DFT results

[r2SCAN+U] SFWO [P2₁/c, no. 14]: elastic constant (C44) = 62.4 GPa, elastic constant (C55) = 55.4 GPa, elastic constant (C66) = 46.9 GPa, elastic constant (C15) = -17.0 GPa, elastic constant (C25) = -2.1 GPa, elastic constant (C35) = 9.4 GPa